Ca1 Hf4 O12 Sr3 (#6), negative charge carriers (e⁻); HSE06 + spin-orbit coupling; highest power factor over relaxation time (300 K) 7.5 ×10¹⁰ W/(m K² s); highest power factor over relaxation time (600 K) 28 ×10¹⁰ W/(m K² s); highest power factor over relaxation time (900 K) 53 ×10¹⁰ W/(m K² s)
BaMo3O10 (P21/c), Cl on O's site, site 4e at 0.43 0.64 0.92; r2SCAN with HSE06 band edges (remark: further charges may be stable); transition level above valence band (+1/0) 3.16 eV; transition level below conduction band (+1/0) 0.60 eV